When NaLaGa4 (P-6m2) is calculated with r²SCAN, the ρλ along the worst axis is 216 ×10⁻¹⁶ Ω m². When GeIrS4 (C2/m) is calculated with r²SCAN+rVV10, the ε″ (interband, 0.5 eV) is 18, the ε″ (interband, 0.75 eV) is 10, the ε″ (interband, 1 eV) is 6.5, the ε″ (interband, 1.25 eV) is 3.1, the ε″ (interband, 1.5 eV) is 1.7 and the ε″ (interband, 2 eV) is 1.3. We ran r²SCAN on Se migration by the vacancy mechanism in Si (diamond-cubic, on Si's site, paired with a vacancy of Si, charge 0, unpaired electrons: 2) (remark: If the spin changes on the way, to 0 unpaired electrons, the barrier in r2SCAN could be as low as 2.00 eV; If the spin changes on the way, to 0 unpaired electrons, the barrier in HSE06 could be as low as 2.01 eV; this method missed its lab check) and found that its activation energy for 3D migration is 2.13 eV. We ran r²SCAN on Li2Ca3PuO6 (C2/m) and found that its formation enthalpy is -2.9 eV per atom. When ordered Mg0.75Cd0.25Te (P-43m) is calculated with strained cells' stresses (r²SCAN+rVV10), the input longitudinal modulus for the AMSET calculation is 57 GPa. We ran r²SCAN+rVV10 on Cs3RbK2As2 (P3m1) and found that its electron effective mass is 0.21 mₑ. We ran r²SCAN on Ba2Zn7Ga (P-4m2) and found that its Ba-site Vzz is 1.66 ×10²¹ V/m², its asymmetry parameter η of the Ba EFG tensor is 0.05, its magnitude of the Ba quadrupole coupling constant is 9.46 MHz, its highest Ba NQR frequency is 4.73 MHz, its Ga-site Vzz is -3.52 ×10²¹ V/m² and its asymmetry parameter η of the Ga EFG tensor is 0.00. We ran HSE06 + spin-orbit coupling on Sr2ZnSbP (P2_1/m) and found that its 600 K conductivity-to-relaxation-time ratio (undoped) is 0.00063 ×10¹⁸ per Ω m s and its 900 K conductivity-to-relaxation-time ratio (undoped) is 0.025 ×10¹⁸ per Ω m s. When Tl2In2CrCl6 (C2/m) is calculated with HSE06, the calculated E_gap is 2.5 eV. We ran r²SCAN on Ba2SrCaPd (P4/mmm) (remark: metallic, and in good metals electrons carry most of the heat) and found that its bulk-to-shear modulus ratio is 1.82, its vl is 2.97 km s⁻¹, its transverse acoustic velocity is 1.67 km s⁻¹, its average sound velocity is 1.86 km s⁻¹, its Debye temperature θD is 153 K and its amorphous limit of the lattice thermal conductivity is 0.27 W/mK. When AlPSe4 (I222) is calculated with HSE06, the average volume per atom is 35 Å³/atom. We ran HSE06 on Li replacing Hg in stannite Cu2HgSnTe4 and found that its (0/-) acceptor level above the valence band is 0.03 eV and its (0/-) acceptor level below the conduction band is 0.36 eV.